crystal & symmetry & case & functional & remark & result \\
\hline
MgY2Se4 & Ama2 & - & r²SCAN & - & ΔE vs. I-4 order 15.55 meV/atom \\
LiMoO2 & Pmmn, orthorhombic & - & r2SCAN+U & - & modulus of elasticity in shear 66 GPa; Young's modulus E 166 GPa \\
ZnBeSe2 & Pmn2_1, orthorhombic & - & r²SCAN & - & electron effective mass along b 0.21 m_e; electron mass parallel to the a-axis 0.22 m_e; effective mass of electrons along the crystallographic c axis 0.25 m_e \\
Na3CrF4 & Pm-3m, cubic & - & r2SCAN+U & - & density 3.20 g cm⁻³; energy relative to the most stable decomposition products 282 meV/atom; density of states at the Fermi level 0.16 per eV per atom \\
glassy SrTiO (atomic ratio Sr:Ti:O = 20:20:60) & - & Sr vacancy, mean of the individual site values & HSE06 & this method failed its lab check; a learned potential made the glass & (0/-) level relative to the valence band maximum 2.00 eV; (0/-) level's depth below the conduction band minimum 2.81 eV; (-/2-) level relative to the valence band maximum 1.32 eV; (-/2-) level's depth below the conduction band minimum 3.48 eV; (0/2-) level relative to the valence band maximum 1.66 eV; (0/2-) level's depth below the conduction band minimum 3.15 eV \\
MgPtSn2 & Cmcm, orthorhombic & - & r²SCAN & - & electronic DOS at the Fermi energy 0.29 per eV per atom \\
AgBi2InS5 & Cmc2_1, orthorhombic & H interstitial, under the most favorable growth conditions for the defect & r2SCAN with HSE06 band edges & - & defect formation energy E^f for a mid-gap Fermi level 0.85 eV \\
Ta2Nb3Mo4 & P-3m1, trigonal & - & r²SCAN & - & mean Bader atomic volume of tantalum 16.3 Å³; mean Bader atomic volume of niobium 15.4 Å³; mean Bader atomic volume of molybdenum 18.1 Å³ \\
FeNi4Ga & C2/m, monoclinic & - & r²SCAN & - & modulus of elasticity in shear 73.5 GPa; Young's modulus E 196 GPa; Poisson ratio (ν) 0.33; density 8.91 g cm⁻³; bulk modulus 193 GPa; Ranganathan–Ostoja-Starzewski anisotropy index 1.9 \\
HfPd8Al2 & Immm & neutral Al vacancy, 33-atom cell & r²SCAN & - & average outward displacement of the defect's nearest neighbors -0.030 Å; greatest distance moved by any host atom 0.096 Å \\
Ta on InAs(001) & - & - & r2SCAN with HSE06 band edges & this method failed a lab check: a barrier's change between two contacts on one III–V crystal; this method failed a lab check: a barrier's change between two nitrides or other such compounds on Si or Ge & n-type SBH -0.47 eV; p-type SBH 0.72 eV \\
Al2PI2Br & I-42d, tetragonal & - & PBE0 & - & theoretical band gap 4.07 eV \\